| compound | space group | functional | result |
|---|---|---|---|
| Mo₈NbIn₁₅O₄₈ | Cmm2 | r²SCANh | conventional cell volume (144 atoms) 1747 Å³ |
| BiAcSe | I4/mmm | r²SCAN+rVV10 | conventional cell volume (Z = 4) 380.0 Å³ |
| Sr₈O | Fm3̄m | DFT-r2SCAN | conventional cell volume 1691 Å³; number of formula units Z 4; volume per atom 46.98 Å³ |
| ZrNi₂Ge | Pnma | DFT-r2SCAN | conventional cell volume (Z = 4) 228.5 Å³ |
| NiAs-type BiRh | P6₃/mmc | HISS | conventional cell volume (Z = 2) 81.41 Å³ |
| Ga₄Ir₃NiLa₂ | P4̄m2 | DFT-r2SCAN | conventional cell volume (Z = 1) 186.0 Å³; volume per atom 18.60 Å³ |
| TiCo3 | P63/mmc | PET-OMat-S (machine-learned potential) | conventional cell volume 183.5 Å³; number of formula units Z 4 |
| Sn₇Ti₁₆HfO₄₈ | C2/m | r²SCANh | conventional cell volume 1538 Å³; number of formula units Z 2 |
| W₂Ti₂Zr | I4/mmm | DFT-PBE | conventional cell volume (10 atoms) 177.9 Å³ |
| SnGe8C3 | Pmm2 | DFT-r2SCAN | conventional cell volume (Z = 1) 217.7 Å³ |
| AlGaB₂N₄ | P3m1 | PET-MAD-S 1.6 (machine-learned potential) | conventional cell volume 134.0 Å³; number of formula units Z 2 |
| CrLa₂C₂ | P4₂/mnm | DFT-r2SCAN | conventional cell volume (Z = 4) 340.8 Å³ |